{"formula": "Sr4Zr4O11", "sg": "P1", "xc": "DFT-r2SCAN", "maximum longitudinal piezoelectric modulus e [C m⁻²]": 1.70, "maximum longitudinal piezoelectric coefficient d_33* [pC/N]": 7.3, "maximum shear piezoelectric charge constant [pC/N]": 9.4, "absolute value of the hydrostatic piezoelectric modulus d_h [pC/N]": 4.3, "maximum longitudinal piezoelectric voltage coefficient [mV m/N]": 15.6, "maximum k_t² [%]": 2.3}
{"formula": "Pb4TiO6", "sg": "No. 9", "xc": "DFT-r2SCAN", "maximum longitudinal piezoelectric modulus e [C m⁻²]": 1.00, "maximum longitudinal piezoelectric coefficient d_33* [pC/N]": 19.9, "maximum shear piezoelectric charge constant [pC/N]": 31.5, "absolute value of the hydrostatic piezoelectric modulus d_h [pC/N]": 10.5, "maximum longitudinal piezoelectric voltage coefficient [mV m/N]": 70.9, "maximum k_t² [%]": 5.3}